We ran r2SCAN+SOC on n-type carriers in IrPTe (P213) (remark: The undoped crystal's own electrons and holes change the coefficient by 10 μV/K or more up to 10¹⁸ per cm³ at 900 K, and the second set's often at heavier doping and lower temperature too. Those values hang on the gap, and on giving electrons and holes the same relaxation time. r2SCAN usually makes a gap too narrow. HSE06 gives these bands a gap of 1.45 eV) and found that its maximum power factor per unit relaxation time (PF/τ) at room temperature is 3.2 ×10¹⁰ W/(m K² s), its maximum power factor per unit relaxation time (PF/τ) at 600 K is 9.0 ×10¹⁰ W/(m K² s) and its maximum power factor per unit relaxation time (PF/τ) at 900 K is 22 ×10¹⁰ W/(m K² s).

When holes in the valence band of HgAgSBr (Pmma) is calculated with r2SCAN+SOC, the maximum power factor per unit relaxation time (PF/τ) at room temperature is 19 ×10¹⁰ W/(m K² s), the maximum power factor per unit relaxation time (PF/τ) at 600 K is 28 ×10¹⁰ W/(m K² s) and the maximum power factor per unit relaxation time (PF/τ) at 900 K is 31 ×10¹⁰ W/(m K² s).

When n-type carriers in RbGeCl3 (P21/m) is calculated with HSE06+SOC, the maximum power factor per unit relaxation time (PF/τ) at room temperature is 13 ×10¹⁰ W/(m K² s), the maximum power factor per unit relaxation time (PF/τ) at 600 K is 41 ×10¹⁰ W/(m K² s) and the maximum power factor per unit relaxation time (PF/τ) at 900 K is 63 ×10¹⁰ W/(m K² s).

When n-type carriers in HoBa2SbO6 (Fm-3m) is calculated with r2SCAN+SOC, the (S²σ/τ)_max at room temperature subject to abs(S) ≥ 100 μV/K is 2.6 ×10¹⁰ W/(m K² s) and the (S²σ/τ)_max at T = 600 K subject to abs(S) ≥ 100 μV/K is 18 ×10¹⁰ W/(m K² s).

We ran r2SCAN+SOC on electrons in K3ScSi2O7 (P63/mmc) and found that its maximum power factor per unit relaxation time (PF/τ) at room temperature is 3.2 ×10¹⁰ W/(m K² s) and its maximum power factor per unit relaxation time (PF/τ) at 600 K is 8.8 ×10¹⁰ W/(m K² s).

When holes in the valence band of wadeite-type TiRb2Si3O9 is calculated with r2SCAN+SOC, the maximum power factor per unit relaxation time (PF/τ) at room temperature is 16 ×10¹⁰ W/(m K² s), the maximum power factor per unit relaxation time (PF/τ) at 600 K is 25 ×10¹⁰ W/(m K² s) and the maximum power factor per unit relaxation time (PF/τ) at 900 K is 28 ×10¹⁰ W/(m K² s).

When electrons in RhB (P63/mmc) is calculated with HSE06+SOC, the maximum power factor per unit relaxation time (PF/τ) at room temperature is 0.0043 ×10¹⁰ W/(m K² s), the maximum power factor per unit relaxation time (PF/τ) at 600 K is 0.00099 ×10¹⁰ W/(m K² s) and the maximum power factor per unit relaxation time (PF/τ) at 900 K is 0.011 ×10¹⁰ W/(m K² s).

We ran r2SCAN+SOC on n-type carriers in HgAg2GeSeS3 (Cm) (remark: The undoped crystal's own electrons and holes change the coefficient by 10 μV/K or more up to 10¹⁸ per cm³ at 600 K and up to 10¹⁹ at 900 K, and the second set's often at heavier doping and lower temperature too. Those values hang on the gap, and on giving electrons and holes the same relaxation time. r2SCAN usually makes a gap too narrow. HSE06 gives these bands a gap of 1.04 eV) and found that its (S²σ/τ)_max at T = 900 K subject to abs(S) ≥ 100 μV/K is 6.5 ×10¹⁰ W/(m K² s).